Computed values

## CsNaSeF6 (P312)
r²SCAN + spin-orbit coupling results
valence spin splitting: 16 meV
conduction spin splitting: 240 meV